DFT results

formula; space group; functional; remark; energy of mixing from InSb2Te and InBi2Te in the P-1 structure [meV/atom]
InBiSbTe; P-1; BLYP; doubtful: it includes the strain energy of another functional's geometry; -4.505